Computed values

| Crystal | Space group | System | Functional | Result |
|---|---|---|---|---|
| trigonal MgCdZnO3 | P3m1 | at a pressure of 10 GPa | DFT (PBEsol) | minimum optical phonon frequency ω_min at the Γ point (imaginary modes negative) 27.19 cm⁻¹ |
| Ti4IrAg | P4/mmm | at 4 GPa | HSE06 hybrid DFT | minimum optical phonon frequency ω_min at the Γ point (imaginary modes negative) 91.65 cm⁻¹ |
| monoclinic Na2YInO4 | P2/m | - | SevenNet-l3i5 (machine-learned potential) | minimum optical phonon frequency ω_min at the Γ point (imaginary modes negative) 105.1 cm⁻¹ |
| tetragonal CaZnGa3 | I-4m2 | - | BEEF-vdW | minimum optical phonon frequency ω_min at the Γ point (imaginary modes negative) 42.80 cm⁻¹ |
| trigonal Ni3Au6Sn2Bi | P3m1 | - | SevenNet-l3i5 (machine-learned potential) | minimum optical phonon frequency ω_min at the Γ point (imaginary modes negative) 16.22 cm⁻¹ |
| cubic Nb3Se | Pm-3n | - | DFT-LDA | minimum optical phonon frequency ω_min at the Γ point (imaginary modes negative) 113.8 cm⁻¹ |
| orthorhombic Li6ZrSn | Amm2 | - | DFT (PBEsol) | minimum optical phonon frequency ω_min at the Γ point (imaginary modes negative) 73.80 cm⁻¹ |
| hexagonal CaAuAs | P-6m2 | - | r2SCAN meta-GGA | minimum optical phonon frequency ω_min at the Γ point (imaginary modes negative) 29.04 cm⁻¹ |
| tetragonal ScPtLi2 | P4/mmm | at a pressure of 10 GPa | HSE06 hybrid DFT | minimum optical phonon frequency ω_min at the Γ point (imaginary modes negative) 103.0 cm⁻¹ |
| tetragonal ordered Cd0.25Hg0.5Zn0.25Te | P-4m2 | - | r2SCAN meta-GGA | minimum optical phonon frequency ω_min at the Γ point (imaginary modes negative) 22.39 cm⁻¹ |
| trigonal Ni2PdCuIn2 | P3m1 | - | MACE-MPA-0 (machine-learned potential) | minimum optical phonon frequency ω_min at the Γ point (imaginary modes negative) 79.15 cm⁻¹ |
| tetragonal BaGa3Al4 | P4/mmm | - | PET-OMat-S (machine-learned potential) | minimum optical phonon frequency ω_min at the Γ point (imaginary modes negative) 70.17 cm⁻¹ |
| monoclinic Sr3Ca3Pt3Ag2Au | C2 | -1.2% equibiaxial strain in (100) | r2SCAN meta-GGA | minimum optical phonon frequency ω_min at the Γ point (imaginary modes negative) 49.03 cm⁻¹ |
| monoclinic ordered GaP0.4As0.6 | C2 | constrained to the In5P2As3 lattice | r2SCAN meta-GGA | minimum optical phonon frequency ω_min at the Γ point (imaginary modes negative) 91.32 cm⁻¹ |
| rhombohedral Y2In2AlN5 | R-3m | - | r2SCAN meta-GGA | minimum optical phonon frequency ω_min at the Γ point (imaginary modes negative) 77.65 cm⁻¹; ε∞ (isotropic average) 7.791; direction-averaged n(0) 2.791; ne − no -0.053 |
| monoclinic In2Ga5Sb4As3 | Cm | - | r2SCAN meta-GGA | minimum optical phonon frequency ω_min at the Γ point (imaginary modes negative) 39.90 cm⁻¹ |
| orthorhombic CaPb4S5 | Immm | - | DFT (PBEsol) | minimum optical phonon frequency ω_min at the Γ point (imaginary modes negative) 42.83 cm⁻¹; average lattice thermal conductivity at room temperature 1.902 W/m·K; direction-averaged lattice contribution to the thermal conductivity at room temperature with every element isotopically pure 1.905 W/m·K |
| rhombohedral Al3B2P3As2 | R3m | +1.5% (0001) biaxial strain, out-of-plane dimension fixed | DFT (PBEsol) | minimum optical phonon frequency ω_min at the Γ point (imaginary modes negative) 64.02 cm⁻¹ |
| rhombohedral RbLaIn2I6 | R3 | - | DFT (PBEsol) | minimum optical phonon frequency ω_min at the Γ point (imaginary modes negative) 22.13 cm⁻¹; ε∞ (isotropic average) 4.652; direction-averaged n(0) 2.157 |
| monoclinic Rh2Co3Ni | C2/m | ε_[001] = +2%, uniaxial | SevenNet-l3i5 (machine-learned potential) | minimum optical phonon frequency ω_min at the Γ point (imaginary modes negative) 87.53 cm⁻¹ |
| orthorhombic MgAu2SiSe4 | Pmn21 | - | PET-MAD-S 1.6 (machine-learned potential) | minimum optical phonon frequency ω_min at the Γ point (imaginary modes negative) 32.30 cm⁻¹ |
| trigonal Ca3SSe2 | P-3m1 | at a pressure of 2 GPa | r2SCAN meta-GGA | minimum optical phonon frequency ω_min at the Γ point (imaginary modes negative) 105.1 cm⁻¹; average lattice thermal conductivity at room temperature 11.02 W/m·K; phonon thermal conductivity κph in the plane normal to c at room temperature 11.46 W/m·K; κL along the c axis at room temperature 10.14 W/m·K; direction-averaged lattice contribution to the thermal conductivity at room temperature with every element isotopically pure 11.74 W/m·K |
| tetragonal CaAuLiGe2 | I-4m2 | - | DFT (PBEsol) | minimum optical phonon frequency ω_min at the Γ point (imaginary modes negative) 70.79 cm⁻¹ |
| monoclinic Mg2Ni2Ga3 | C2/m | - | PET-OMat-S (machine-learned potential) | minimum optical phonon frequency ω_min at the Γ point (imaginary modes negative) 92.73 cm⁻¹ |